DFT results

compound; space group; theory; unit-cell volume (Z = 1) [Å³]
Ti8CdB14Sb; P3m1; r2SCAN; 240.7